First-principles data

indium monosulfide in Fm-3m, cubic was studied in PBE+D3(BJ), where its unit cell volume equals 177.2 Å³, its number of formula units Z equals 4 and its volume per atom equals 22.15 Å³.
Within EAM (force field), WPd12 in Im-3, cubic is found to have a unit cell volume (Z = 2) of 413.0 Å³ and a volume per atom of 15.89 Å³.
Within EAM (force field), aluminum in Fm-3m, cubic is found to have a unit cell volume of 66.44 Å³ and a number of atoms in the cell of 4.
HfCuAl in P-6m2, hexagonal was studied in optB88-vdW, where its unit cell volume (Z = 1) equals 49.47 Å³ and its volume per atom equals 16.49 Å³.
dehydroxylated pyrophyllite (Al2Si4O11) was studied in rVV10, where its unit cell volume equals 224.0 Å³ and its number of atoms in the cell equals 17.
Within rev-vdW-DF2, RbInTe in Pnma, orthorhombic is found to have a unit cell volume of 473.2 Å³, a number of atoms in the cell of 12 and a volume per atom of 39.43 Å³.
Within r2SCAN+rVV10, Fe3Al2Ge in C2/m, monoclinic is found to have a unit cell volume of 149.3 Å³, a number of atoms in the cell of 12 and a volume per atom of 12.44 Å³.
CaLaMg4Pt2 in Amm2, orthorhombic was studied in r2SCAN, where its unit cell volume (Z = 2) equals 369.3 Å³.
Within r2SCAN, Co2Os2Ga in Cm, monoclinic is found to have a unit cell volume (10 atoms) of 124.8 Å³.
Within BEEF-vdW, V2CP2 in C2/m, monoclinic is found to have a unit cell volume (Z = 2) of 115.6 Å³.
Within PET-MAD-S 1.6 (machine-learned potential), CuAlNF in P3m1 is found to have a unit cell volume of 46.48 Å³, a number of formula units Z of 1 and a volume per atom of 11.62 Å³.
Within PBEsol, dicalcium cuprate in Immm, orthorhombic is found to have a unit cell volume (Z = 2) of 147.3 Å³ and a volume per atom of 12.27 Å³.
PtAl7 in C2/m was studied in PET-OMat-S (machine-learned potential), where its unit cell volume (Z = 2) equals 252.1 Å³ and its volume per atom equals 15.75 Å³.
enargite Cu3AsS4 was studied in r2SCAN+rVV10, where its unit cell volume equals 285.8 Å³ and its number of formula units Z equals 2.
Pb2ScNbO6 in P4/mmm was studied in rSCAN, where its unit cell volume equals 134.9 Å³, its number of formula units Z equals 1 and its volume per atom equals 13.49 Å³.
Within EAM (force field), TaW2Mo8 in C2/m, monoclinic is found to have a unit cell volume of 349.6 Å³ and a number of formula units Z of 2.